Simulation summary

With HSEsol, we obtain for a two-dimensional crystal of rhombohedral MgSnSi$_2$O$_6$ (R3) (number of layers: 1) (remark: doubtful) a surface ionization potential of 5.27 eV.

With r2SCAN+rVV10 with HSE06 band edges, we obtain for interstitial Li in ScI3 (R-3) (in the growth that favours it most) (remark: further charges may be stable) a formation energy at the VBM for charge state +1 of -2.35 eV and a formation energy at the VBM for charge state 0 of 0.10 eV.

Calculations on orthorhombic ordered Ba$_{0.5}$Sr$_{0.5}$Zn (Pmc2$_1$) with r2SCAN yield a cohesive energy of 1.87 eV/atom and a mass per unit volume of 4.42 g/cc.

Calculations on holes in CaSeO4·2H2O (C2/c) with HSE06 + SOC (remark: The holes are so heavy that they may hop rather than move in bands, which the calculation assumes) yield a Seebeck coefficient at 300 K and a carrier concentration of 1e+18 cm⁻³ of 812 μV/K, a Seebeck coefficient at 300 K and a carrier concentration of 1e+19 cm⁻³ of 614 μV/K, a Seebeck coefficient at 300 K and a carrier concentration of 1e+20 cm⁻³ of 416 μV/K and a Seebeck coefficient at 300 K and a carrier concentration of 1e+21 cm⁻³ of 219 μV/K.

With r2SCAN, we obtain for orthorhombic Mg$_2$Ni$_2$In (Immm) an unscreened Drude plasma frequency ħω_p of 5.53 eV, a smallest principal Drude plasma energy ħω_p of 4.26 eV, a lowest plasmon energy of 13.15 eV, a plasmonic quality factor −ε$_1$/ε$_2$ at 633 nm of 0.19, a solar absorptance of an opaque sample of 38 % and a luminous transmittance of a 10 nm thick film of 30 %.

Calculations on tetragonal Ti$_4$Ir$_5$In (P4/mmm) with r2SCAN yield a plasma frequency ω$_p$ of 4.63 eV, a root-mean-square Fermi velocity of 3.51 ×10⁵ m/s, a bulk resistivity × electron mean free path of 8.93 ×10⁻¹⁶ Ω m², a smallest principal plasma frequency of 1.12 eV, a maximum Drude plasma frequency of 5.61 eV and a ρ$_{0λ}$ along the best axis of 6.15 ×10⁻¹⁶ Ω m².

Calculations on MgCdZn4O6 (P3) with HSE06 yield a calculated widest band gap in the vicinity of the Fermi level of 2.576 eV and a calculated HOMO-LUMO gap of 2.576 eV.

Calculations on N-site S in hexagonal boron nitride (in the growth environment that most promotes this defect) with r2SCAN+rVV10 with HSE06 band edges (remark: The perfect crystal gains by a distortion that a defect or a carrier set off in another calculation, so it is probably unstable at 0 K, and these numbers are for the undistorted form) yield a formation energy at the VBM for charge state +1 of 0.15 eV, a formation energy at the VBM for charge state 0 of 4.08 eV and a formation energy at the VBM for charge state -1 of 8.69 eV.